Calculations on TiWAl6 [P4/mmm] with r2SCAN yield a stiffness matrix element C11 of 240 GPa, a stiffness matrix element C12 of 117 GPa, a stiffness matrix element C13 of 58.1 GPa, a stiffness matrix element C33 of 289 GPa, a stiffness matrix element C44 of 113 GPa and a stiffness matrix element C66 of 148 GPa.
Calculations on Ba2ErCl7 [P2_1/c] with r²SCAN+rVV10 yield a stiffness matrix element C11 of 47.9 GPa, a stiffness matrix element C12 of 26.2 GPa, a stiffness matrix element C13 of 24.4 GPa, a stiffness matrix element C22 of 64.2 GPa, a stiffness matrix element C23 of 33.7 GPa and a stiffness matrix element C33 of 61.3 GPa.